Computed values

SrSn3Se4 (Pm); r²SCAN+rVV10; ΔE_hull 31 meV per atom; cohesion energy 3.82 eV/atom; D_calc 5.69 g/cm3; heat of formation with spin-orbit effects included -0.917 eV/atom
NaSrAs (P-62m); r²SCAN+rVV10; ΔE_hull 0.0 meV per atom; cohesion energy 3.12 eV/atom; D_calc 3.85 g/cm3